Computed values

At the DFT-r2SCAN level, TlCuZrS3 (Cmcm) shows an avg. Bader charge (Tl) of 0.70 e, an avg. Bader charge (Cu) of 0.46 e, an avg. Bader charge (Zr) of 2.15 e and an avg. Bader charge (S) of -1.10 e.
According to r2SCAN with spin–orbit coupling, C22H30MgN4O12 (P-1) has a r2SCAN-calculated gap including spin-orbit effects of 3.77 eV.